Computed values

According to DFT-PBEsol, Sc4Au6CuAg [I4mm] has a conventional cell volume of 419.9 Å³ and a number of atoms in the cell of 24.
According to PBE+U, RbCr2F7 [#10] has a conventional cell volume of 169.4 Å³ and a number of formula units Z of 1.
According to PBEsol+SOC, HfNb3 [Fm-3m] has a conventional cell volume of 291.8 Å³ and a number of formula units Z of 4.
According to DFT-PBE, TaNbAsP [#44] has a conventional cell volume of 134.4 Å³ and a number of formula units Z of 2.